Simulation summary

LuAg3Te3 [P-31m]; r²SCAN+rVV10 (remark: with spin-orbit coupling); energy relative to the most stable decomposition products: 31 meV atom⁻¹
film of CuAlSe₂(101) [I4̄2d] on BN(0001) [P6₃/mmc]; r²SCAN+rVV10; work of separation: 0.22 J/m²; shortest interatomic distance across the interface: 3.30 Å; interfacial dipole: 0.06 eV
Ca₁₀CuAg [I4/mmm, no. 139], +1.2% biaxial strain parallel to (110); PET-OMat-S (machine-learned potential) (remark: without LO-TO splitting); maximum zone-center phonon frequency (no LO-TO splitting): 173 1/cm
Sn₄GeS₆ [Cc, no. 9]; r²SCAN+rVV10; Vzz(Ge): -4.13 ×10²¹ V/m²; electric field gradient asymmetry η at the germanium nucleus: 0.13; magnitude of the Ge quadrupole coupling constant: 19.5 MHz; max. NQR freq. (Ge): 3.25 MHz
KNaTiS₃ [Cmcm, no. 63]; r²SCAN+rVV10; mean atomic volume: 25 A^3/atom
Rh(111)/ZrO₂(100) (polar orthorhombic hafnia type); r²SCAN+rVV10 (remark: this method failed a lab check: a work of adhesion's change between two substrates); work of separation: 1.49 J/m²; adhesion work (no more than twice the surface energy of the metal): 1.49 J/m²; Young–Dupré contact angle: 116 °
ZnCd3S2Te2 [Fmm2]; PET-OMAD-S (machine-learned potential); GH: 17.40 GPa; Hill-averaged Young's modulus: 46.87 GPa; Poisson's ratio (Voigt–Reuss–Hill average): 0.347; aggregate compressional wave velocity VP: 3.698 km/s; shear sound speed (polycrystalline): 1.791 km/s; θD from elastic constants: 198.2 K
Mg₆V₂O₉ [P3̄1m, no. 162]; hybrid DFT (HSE06); calculated bandgap energy: 2.9 eV